crystal; symmetry; case; functional; result
monoclinic calcium mercury arsenide (CaHgAs); C2/m; -; HISS; harmonic average of the effective mass of holes over crystal directions 0.357 m₀
WCl3Br; C2/m; I substituting for Cl (2-fold site), 2.78% I; r2SCAN+D3(BJ); "cell length a 12.26 Å; cell parameter along the b axis 6.629 Å; c-axis lattice parameter 8.032 Å; ⟨dNN⟩ (dopant site, 2-fold coordination) 2.660 Å; relative variation of the volume per atom 1.229 %"